Compound & Symmetry & Theory & Volume of the conventional unit cell [Å³] & Number of formula units Z \\
\hline
HfTiCu intermetallic & P4/nmm, No. 129 & r²SCAN & 101.0 & 2 \\